First-principles data

## Ba1 Cs1 Se4 V1 (P21/m)
r2SCAN+rVV10 results
electron DOS effective mass: 4.3 m₀
conduction band effective density of states Nc at 300 K: 2.2e+20 cm^-3
splitting between the lowest and second-lowest conduction bands: 0.00 eV
valence-band hole effective mass: 1.1 m₀
valence-band density-of-states effective mass: 2.1 m₀
NV (300 K): 7.4e+19 cm^-3

## Cs1 F6 Mo1 Pb1 (Imma)
r2SCAN+U results
electron DOS effective mass: 0.61 m₀
conduction band effective density of states Nc at 300 K: 1.2e+19 cm^-3
energy separation to the next conduction band of the same spin: 0.80 eV
energy offset to the CBM of the other spin channel: 0.09 eV
valence-band hole effective mass: 5.8 m₀
valence-band density-of-states effective mass: 2.4 m₀